compound; space group; theory; HSE06 band-gap energy (SOC included) [eV]; HSE06 spin-splitting energy ΔE at the VBM [meV]; HSE06 spin splitting at the conduction band minimum [meV]; linear spin-splitting coefficient at the conduction band minimum (HSE06) [eV Å]; Rashba character of the spin texture around the conduction band minimum in HSE06 [%]; fraction of the CBM spin texture along a single axis (HSE06) [%]
Hg2 O1; P3121, trigonal; HSE06 with spin-orbit coupling; 0.98; 1; 0.000; 0.12; 0.00; 98